First-principles data

1. Sr2CoPdO6 [P-1]: r2SCAN+U formation energy from the elements -1.76 eV atom⁻¹
2. YScAu2 [Amm2]: DFT-r2SCAN formation energy from the elements -0.88 eV atom⁻¹
3. Pd6Pt3Zn [P21/m]: DFT-r2SCAN formation energy from the elements -0.16 eV atom⁻¹
4. RbBiCuCl6 [C2]: r2SCAN+U+rVV10 formation energy from the elements -1.25 eV atom⁻¹
5. TlPbGeO3F [P-6m2]: DFT-PBEsol formation energy from the elements -1.23 eV atom⁻¹
6. (NO)(IF5)(NO3) [P-1]: r2SCAN+rVV10 formation energy from the elements -0.95 eV atom⁻¹
7. Ta2CoNiSi4 [Pm]: DFT-r2SCAN formation energy from the elements -0.36 eV atom⁻¹
8. Mg8PtIn2 [Immm]: DFT-r2SCAN formation energy from the elements -0.29 eV atom⁻¹
9. Ca3BiClBr2 [P4/mmm]: optB88-vdW formation energy from the elements -2.02 eV atom⁻¹
10. Ag5Al6 [Cm]: DFT-r2SCAN formation energy from the elements 0.01 eV atom⁻¹
11. Ga2BiSbSe8 [Cmmm]: DFT-r2SCAN formation energy from the elements -0.07 eV atom⁻¹
12. Mg2Cu3Ga4 [Fmmm]: DFT-r2SCAN formation energy from the elements -0.15 eV atom⁻¹
13. NbMnSb [F-43m]: DFT-r2SCAN formation energy from the elements -0.15 eV atom⁻¹
14. RbPbTbBr6 [P-31c]: r2SCAN+rVV10 formation energy from the elements -1.74 eV atom⁻¹
15. ZrTa2Se6 [C2/m]: r2SCAN+rVV10 formation energy from the elements -1.11 eV atom⁻¹
16. Hf2PdH2 [I4/mmm]: OFR2 formation energy from the elements -0.56 eV atom⁻¹